1. Ti$_3$LiO$_6$ (No. 8): r2SCAN+U energy of formation -3.14 eV per atom